First-principles data

Calculations on Mo2MnB2 (space group P4/mbm) (double counting: fixed, kelvin: 600) with PBEsol+DMFT at 600 K with a fixed double counting yield a magnetic ions' share of the states at the poorer edge of the gap by DMFT, taken as 0 if there is no gap or a wide band sets it of 0.00 %.
With r2SCAN+DMFT at 600 K with U = 9 eV and a fixed double counting, we obtain for CaCu3Ti4O12 (calcium copper titanate) (space group Im-3, no. 204) (u: 9.0, double counting: fixed, kelvin: 600) a magnetic ions' share of the states at the poorer edge of the gap by DMFT, taken as 0 if there is no gap or a wide band sets it of 33 %.
With PBEsol+DMFT at 600 K, we obtain for VO (vanadium monoxide) (space group Pm-3m, no. 221) (double counting: following, bands: pbesol, kelvin: 600) a magnetic ions' share of the states at the poorer edge of the gap by DMFT, taken as 0 if there is no gap or a wide band sets it of 0.00 %.
With PBEsol+DMFT at 600 K with a fixed double counting, we obtain for NbVSe6 (space group P21/m) (double counting: fixed, bands: pbesol, kelvin: 600) a magnetic ions' share of the states at the poorer edge of the gap by DMFT, taken as 0 if there is no gap or a wide band sets it of 0.00 %.
With r2SCAN+DMFT at 600 K with a fixed double counting, we obtain for MnCoB (space group Fmmm, no. 69) a magnetic ions' share of the states at the poorer edge of the gap by DMFT, taken as 0 if there is no gap or a wide band sets it of 0.00 %.
Calculations on Ti3MoFe4 (space group Im-3m) (double counting: fixed, bands: pbesol, kelvin: 600) with PBEsol+DMFT at 600 K with a fixed double counting yield a magnetic ions' share of the states at the poorer edge of the gap by DMFT, taken as 0 if there is no gap or a wide band sets it of 0.00 %.
With PBEsol+DMFT at 600 K with a fixed double counting, we obtain for full-Heusler Co2FeGa a magnetic ions' share of the states at the poorer edge of the gap by DMFT, taken as 0 if there is no gap or a wide band sets it of 0.00 % and a mean lasting moment of the Fe atoms by DMFT of 2.60 μB.
With r2SCAN+DMFT at 600 K with a fixed double counting, we obtain for Sc2FeIr5B2 (space group P4/mbm, no. 127) a magnetic ions' share of the states at the poorer edge of the gap by DMFT, taken as 0 if there is no gap or a wide band sets it of 0.00 % and a mean lasting moment of the Fe atoms by DMFT of 2.60 μB.
Calculations on Ta2V6Fe4Ru12ZnGe7 (space group F-43m, no. 216) (double counting: fixed, bands: r2scan, kelvin: 600) with r2SCAN+DMFT at 600 K with a fixed double counting yield a magnetic ions' share of the states at the poorer edge of the gap by DMFT, taken as 0 if there is no gap or a wide band sets it of 0.00 %.
Calculations on Sr2La3Cr2Ti2N10 (space group I4/mmm, no. 139) (double counting: fixed, bands: pbesol, kelvin: 600) with PBEsol+DMFT at 600 K with a fixed double counting yield a magnetic ions' share of the states at the poorer edge of the gap by DMFT, taken as 0 if there is no gap or a wide band sets it of 0.00 %.
With PBEsol+DMFT at 600 K, we obtain for K3Na2Sr3Nb4Mo4O24 (space group P4/mmm, no. 123) a magnetic ions' share of the states at the poorer edge of the gap by DMFT, taken as 0 if there is no gap or a wide band sets it of 0.00 %.
Calculations on Nb6W5Rh (space group Immm, no. 71) (double counting: fixed, kelvin: 600) with PBEsol+DMFT at 600 K with a fixed double counting yield a magnetic ions' share of the states at the poorer edge of the gap by DMFT, taken as 0 if there is no gap or a wide band sets it of 0.00 %.
With r2SCAN+DMFT at 600 K with a fixed double counting, we obtain for TiMnPt2 (space group P4/mmm, no. 123) a magnetic ions' share of the states at the poorer edge of the gap by DMFT, taken as 0 if there is no gap or a wide band sets it of 0.00 % and a mean lasting moment of the Mn atoms by DMFT of 2.73 μB.
With r2SCAN+DMFT at 600 K with a fixed double counting, we obtain for Ti3MoC4 (space group R-3m) a magnetic ions' share of the states at the poorer edge of the gap by DMFT, taken as 0 if there is no gap or a wide band sets it of 0.00 %.
With r2SCAN+DMFT at 600 K with a fixed double counting, we obtain for Co3Ni20B6 (space group Fm-3m, no. 225) (double counting: fixed, bands: r2scan, kelvin: 600) a magnetic ions' share of the states at the poorer edge of the gap by DMFT, taken as 0 if there is no gap or a wide band sets it of 0.00 % and a mean lasting moment of the Co atoms by DMFT of 1.35 μB.
Calculations on NiOsO4 (space group Cmmm, no. 65) (u: 10.4, j: 0.3, double counting: following, bands: pbesol, kelvin: 600) with PBEsol+DMFT at 600 K with U = 10.4 eV and J = 0.3 eV yield a magnetic ions' share of the states at the poorer edge of the gap by DMFT, taken as 0 if there is no gap or a wide band sets it of 0.00 %.
With r2SCAN+DMFT at 600 K, we obtain for Ca2ScRuO6 (space group P21/c) a magnetic ions' share of the states at the poorer edge of the gap by DMFT, taken as 0 if there is no gap or a wide band sets it of 54 %.
With r2SCAN+DMFT at 600 K with a fixed double counting, we obtain for Fe6BeSi (space group P-6m2, no. 187) (double counting: fixed, bands: r2scan, kelvin: 600) a magnetic ions' share of the states at the poorer edge of the gap by DMFT, taken as 0 if there is no gap or a wide band sets it of 0.00 %.
Calculations on Mn2Ni3Ga (space group C2/m, no. 12) with r2SCAN+DMFT at 600 K with a fixed double counting yield a magnetic ions' share of the states at the poorer edge of the gap by DMFT, taken as 0 if there is no gap or a wide band sets it of 0.00 % and a mean lasting moment of the Mn atoms by DMFT of 3.50 μB.